DFT results

With DFT (r2SCAN), we obtain for orthorhombic Ta2BaO6 (Pbam) a highest infrared-active longitudinal optical mode frequency of 851 cm^-1.
With r²SCAN and r²SCAN+rVV10, we obtain for hexagonal AlK3Cs6Sb4 (P6_3/mmc) a highest infrared-active longitudinal optical mode frequency of 305 cm^-1.
With r²SCAN and HSE06, we obtain for monoclinic SrN (C2/m) a highest infrared-active longitudinal optical mode frequency of 450 cm^-1.
With DFT (r2SCAN), we obtain for Cu3TaSe2S2 (Cmm2) a highest infrared-active longitudinal optical mode frequency of 415 cm^-1.